Simulation summary

We ran r2SCAN+D3(BJ) on ordered ZrI2.5Cl0.5 (No. 38) and found that its bulk modulus is 12 GPa.
We ran r2SCAN+U on Ca2CrHfO6 (No. 14) and found that its quadrupole coupling size (Cr) is 32.0 MHz, its highest NQR line (Cr) is 16.0 MHz, its field gradient Vzz (Hf) is -10.9 ×10²¹ V/m², its field gradient's asymmetry (Hf) is 0.61, its quadrupole coupling size (Hf) is 888 MHz and its highest NQR line (Hf) is 183 MHz.
When InI2Br (P-1) is calculated with r2SCAN+rVV10, the electron mass (at 14° from [110]) is 0.60 m_e, the electron mass (at 17° from [10−1]) is 1.1 m_e and the electron mass (at 23° from [01−1]) is 2.3 m_e.
When TiNbAl2 (P4/mmm) is calculated with r2SCAN meta-GGA, the absorption of a small sphere in water (400 to 700 nm) is 16 μm²/μm³ and the absorption of a small sphere in water (700 to 1350 nm) is 5.6 μm²/μm³.
We ran r2SCAN meta-GGA on the (10-10) surface of Zr5CuBi3 (P63/mcm) (ending in Bi over Zr) and found that its outer atoms move out from slab middle (Bi) is 0.18 Å.
We ran r2SCAN+U on CuNiFeF6 (P42nm) and found that its elastic constant (C11) is 141 GPa, its elastic constant (C12) is 108 GPa, its elastic constant (C13) is 99.1 GPa, its elastic constant (C33) is 194 GPa, its elastic constant (C44) is 15.5 GPa and its elastic constant (C66) is 93.7 GPa.
We ran HSE06 hybrid DFT on Zr on Ti's site in amorphous SrTiO3 (mean over sites) (remark: this method missed its lab check; a learned potential made the glass; only 3 of 6 sites gave a value) and found that its vertical level above valence band (charge +1 to 0) is 2.59 eV and its vertical level below conduction band (charge +1 to 0) is 2.15 eV.
We ran r2SCAN meta-GGA on SnGeSi4 (No. 156) (at a pressure of 4 GPa) and found that its change in volume is -4.457 %.
We ran HSE06 hybrid DFT on Rb2B10O14(OH)4·H2O (No. 2) and found that its calculated band gap is 7.72 eV.
When the CrS (21-30) surface (No. 194) is calculated with r2SCAN meta-GGA, the surface energy is 0.70 J/m2.
When La6GaTe5 (No. 12) is calculated with r2SCAN+rVV10, the electrons per atom (filled shells, Ga 4p) is 2.3, the band centre from the Fermi level (filled shells, Ga 4p) is -0.94 eV, the electrons per atom (filled shells, Te 5s) is 1.6, the band centre from the Fermi level (filled shells, Te 5s) is -12.07 eV, the electrons per atom (filled shells, Te 5p) is 4.4 and the band centre from the Fermi level (filled shells, Te 5p) is -3.80 eV.
We ran r2SCAN meta-GGA on AgTi2(AsO4)3 (No. 167) and found that its energy above hull is 0.0 meV/atom, its cohesive energy is 4.95 eV/atom and its density is 4.01 g/cm³.